Computed values

Within HSE06, copper at the titanium position in amorphous TiO2 (remark: this method failed its lab check; a learned potential made the glass) is found to have a standard deviation of the (-1/-2) trap level above EV among sites of 0.07 eV and a standard deviation of the (-2/-3) trap level above EV among sites of 0.15 eV. Al2CTe [I-42d, tetragonal] was studied in HSE06, where its computed minimum direct energy gap equals 1.40 eV.